Computed values

With r2SCAN+rVV10 with HSE06 band edges, we obtain for K on Ba's site in BaYCuSe3 (space group Cmcm) a (0/-1) defect level above the top of the valence band of 0.04 eV and a (0/-1) defect level below the bottom of the conduction band of 1.74 eV. With DFT-HSE06, we obtain for Se vacancy in Cs2CdSn3Se8 (space group P212121) (site 4a at 0.03 0.87 0.46) (remark: further charges may be stable) a (+2/0) defect level above the top of the valence band of 0.36 eV and a (+2/0) defect level below the bottom of the conduction band of 1.65 eV. With DFT-HSE06, we obtain for an Al interstitial (Al_{i}) in GaAlP2 (space group P-4m2) (remark: further charges may be stable) a (+1/0) defect level above the top of the valence band of 2.22 eV and a (+1/0) defect level below the bottom of the conduction band of 0.07 eV. With r2SCAN with HSE06 band edges, we obtain for Mg vacancy in MgGa4O7 (space group C2/c) (remark: further charges may be stable) a (+2/+1) defect level above the top of the valence band of 1.28 eV, a (+2/+1) defect level below the bottom of the conduction band of 3.22 eV, a (+1/0) defect level above the top of the valence band of 1.31 eV, a (+1/0) defect level below the bottom of the conduction band of 3.20 eV, a (0/-1) defect level above the top of the valence band of 1.45 eV and a (0/-1) defect level below the bottom of the conduction band of 3.05 eV.